compound  space group  theory  abs. cross section per particle volume (small sphere in water, 400–700 nm) [μm²/μm³]  abs. cross section per particle volume (small sphere in water, 700–1350 nm) [μm²/μm³]
Ca₂Cu₄GaSn₃  P4̄m2  r²SCAN  25  5.2